Ba8Nb7O24 in No. 156 was studied in r2SCAN, where its distance to the convex hull equals 32 meV atom⁻¹, its crystal binding energy relative to isolated atoms equals 6.46 eV per atom, its DOS at EF equals 0.13 per eV per atom, its band value of the electronic specific heat coefficient equals 11.7 mJ/(mol K²) and its mass per unit volume equals 6.27 g cm⁻³.
Within PBEsol+DMFT, Sc3Ti3FeBiSb in P-62m is found to have an electronic specific heat coefficient Cel/T of 59.958 mJ/(mol K²).
Li2AgGa2 in R-3m was studied in r2SCAN, harmonic, where its high-to-low edge ratio of the lowest-lying vibrational band gap at the r2SCAN level (1 if no gap opens) equals 1.61, its r2SCAN-calculated energy of zero-point motion equals 36.4 meV atom⁻¹ and its r²SCAN-calculated S_vib at 298 K equals 164.0 J/(mol K).
Within r2SCAN, Ca2Ir2Zn3Al in No. 8 is found to have a distance to the convex hull of 100 meV atom⁻¹, a crystal binding energy relative to isolated atoms of 3.79 eV per atom, a DOS at EF of 0.44 per eV per atom, a band value of the electronic specific heat coefficient of 8.24 mJ/(mol K²), a mass per unit volume of 7.39 g cm⁻³ and an energy of formation including the spin-orbit interaction of -0.471 eV per atom.
Ni9IrGe2 in No. 123 was studied in r2SCAN, where its distance to the convex hull equals 43 meV atom⁻¹, its crystal binding energy relative to isolated atoms equals 4.85 eV per atom, its DOS at EF equals 0.86 per eV per atom, its band value of the electronic specific heat coefficient equals 24.4 mJ/(mol K²), its mass per unit volume equals 10.64 g cm⁻³ and its energy of formation including the spin-orbit interaction equals -0.126 eV per atom.
Within r2SCAN, CaNi4As3 in P4/mmm is found to have a distance to the convex hull of 48 meV atom⁻¹, a crystal binding energy relative to isolated atoms of 4.18 eV per atom, a DOS at EF of 0.70 per eV per atom, a band value of the electronic specific heat coefficient of 13.28 mJ/(mol K²) and a mass per unit volume of 6.85 g cm⁻³.
La3RuSi in No. 221 was studied in PBEsol+DMFT, where its electronic specific heat coefficient Cel/T equals 6.750 mJ/(mol K²).
Within r2SCAN+rVV10, Cs3Ag2CaBr9 in P-3m1 is found to have a distance to the convex hull of 40 meV atom⁻¹, a crystal binding energy relative to isolated atoms of 3.06 eV per atom, a DOS at EF of 0.27 per eV per atom, a band value of the electronic specific heat coefficient of 9.6 mJ/(mol K²) and a mass per unit volume of 4.64 g cm⁻³.
Within r2SCAN, BaBi2O6 in No. 162 is found to have a molar heat capacity at constant volume at 50 K of 46.8 J/(mol K), a molar heat capacity at constant volume at 100 K of 90.9 J/(mol K), a molar heat capacity at constant volume at 200 K of 149.4 J/(mol K), a molar heat capacity at constant volume at 298 K of 180.9 J/(mol K), a molar heat capacity at constant volume at 600 K of 211.5 J/(mol K) and a molar heat capacity at constant volume at 1000 K of 219.6 J/(mol K).
Within r2SCAN+U+rVV10, K3Cu2PdBr9 in No. 164 is found to have a distance to the convex hull of 26 meV atom⁻¹, a DOS at EF of 0.24 per eV per atom, a band value of the electronic specific heat coefficient of 8.5 mJ/(mol K²) and a mass per unit volume of 4.44 g cm⁻³.
Within r2SCAN+rVV10, amorphous Zr-Ti-Nb-O (cation ratio Zr:Ti:Nb = 50:39:11) (remark: a learned potential made the glass) is found to have a phonon contribution to the entropy at 300 K of 2.16 k_B per atom and an energy of zero-point motion of 71.8 meV atom⁻¹.
Within r2SCAN+rVV10, Ba5Sn2Bi5 in No. 12 is found to have a distance to the convex hull of 68 meV atom⁻¹, a crystal binding energy relative to isolated atoms of 3.45 eV per atom, a DOS at EF of 0.32 per eV per atom, a band value of the electronic specific heat coefficient of 9.0 mJ/(mol K²), a mass per unit volume of 6.95 g cm⁻³ and an energy of formation including the spin-orbit interaction of -0.877 eV per atom.